Simulation summary

Rb2CdGeS4 (I-4) was studied in HSE, where its volume of the conventional unit cell equals 465.9 Å³ and its number of formula units Z equals 2.
Within HSE, chalcopyrite magnesium germanium diarsenide is found to have a volume of the conventional unit cell (Z = 4) of 393.8 Å³ and a volume per atom of 24.62 Å³.
In4Al2Sb3As3 (P3m1) was studied in mBEEF, where its volume of the conventional unit cell (Z = 1) equals 357.2 Å³.
Within PET-OMat-S (machine-learned potential), FeCo2Ni (P4/mmm) is found to have a volume of the conventional unit cell of 44.05 Å³ and a number of formula units Z of 1.
A-type lutetium sesquioxide was studied in GGA-PBE, where its volume of the conventional unit cell equals 65.60 Å³ and its number of formula units Z equals 1.
GeSiO4 (Cmmm) was studied in DFT-LDA, where its volume of the conventional unit cell equals 100.9 Å³ and its number of formula units Z equals 2.
LiNi2Cu9 (P-3m1) was studied in HSE, where its volume of the conventional unit cell (Z = 1) equals 140.4 Å³.
Within mBEEF, MgYAu2Cd2 (P-3m1) is found to have a volume of the conventional unit cell (Z = 1) of 126.2 Å³.
Within r2SCAN+U, FePO4 (ferric orthophosphate) (Imma) is found to have a volume of the conventional unit cell of 887.0 Å³, a number of formula units Z of 12 and a volume per atom of 12.32 Å³.
Ba4Ag3Ge20 (Pm-3n) was studied in BEEF-vdW, where its volume of the conventional unit cell equals 1371 Å³ and its number of formula units Z equals 2.
Gd2NiAs2 (P63/mmc) was studied in PBE+U, where its volume of the conventional unit cell equals 215.2 Å³, its number of formula units Z equals 2 and its volume per atom equals 21.52 Å³.
Ta4GeC3 (P-43m) was studied in r²SCAN, where its volume of the conventional unit cell equals 129.0 Å³, its number of formula units Z equals 1 and its volume per atom equals 16.13 Å³.
Within r2SCAN+rVV10, Li2NiGe (F-43m) is found to have a volume of the conventional unit cell (16 atoms) of 191.2 Å³ and a volume per atom of 11.95 Å³.
Within r2SCANh, Bi6MoO12 (P21) is found to have a volume of the conventional unit cell of 622.8 Å³ and a number of formula units Z of 2.
NaGd4S5 (R-3m) was studied in r²SCAN, where its volume of the conventional unit cell (hexagonal axes) equals 669.0 Å³, its number of atoms in the cell equals 30 and its volume per atom equals 22.30 Å³.
WMoSTe3 (C2/m) was studied in rVV10, where its volume of the conventional unit cell equals 591.4 Å³ and its number of formula units Z equals 4.
Within PET-OMAD-S+D3(BJ) (machine-learned potential), GaAl2As3 (I-4m2) is found to have a volume of the conventional unit cell (Z = 2) of 266.2 Å³ and a volume per atom of 22.18 Å³.
Within r²SCAN, NaBC (P63/mmc) is found to have a volume of the conventional unit cell (Z = 2) of 56.72 Å³ and a volume per atom of 9.453 Å³.
Within MACE-MPA-0 (machine-learned potential), Ru3Ga (P63/mmc) is found to have a volume of the conventional unit cell (Z = 2) of 112.8 Å³.
Within MACE-MPA-0+D3(BJ) (machine-learned potential), HfZrTi2O8 (P1) is found to have a volume of the conventional unit cell of 128.5 Å³ and a number of atoms in the cell of 12.
FeCo (Amm2) was studied in MACE-MPA-0 (machine-learned potential), where its volume of the conventional unit cell (12 atoms) equals 139.4 Å³.
Within vdW-DF-cx, Mg2Hg3SeTe4 (R3m) is found to have a volume of the conventional unit cell (hexagonal axes) of 984.8 Å³ and a number of formula units Z of 3.
Within PET-OMat-S (machine-learned potential), Ge7C3 (Imm2) is found to have a volume of the conventional unit cell of 325.0 Å³, a number of formula units Z of 2 and a volume per atom of 16.25 Å³.
Within r2SCAN+rVV10, Tl3Ac2NpTe6 (C2/m) is found to have a volume of the conventional unit cell (24 atoms) of 922.1 Å³.